Simulation summary

compound & case & functional & height between the outermost atoms [Å] & mean outward shift of the defect site's first shell of neighbours [Å] & largest shift of a host atom [Å] \\
\hline
ZnBi$_2$F$_{12}$ & neutral missing F atom (site 3 of 6) in a sheet, simulation box of 30 atoms & DFT-PBEsol & 8.122 & 0.679 & 2.281 \\